First-principles data

When trigonal Fe2Al intermetallic (P-3m1) is calculated with LAK, the calculated band gap is 0.00 eV.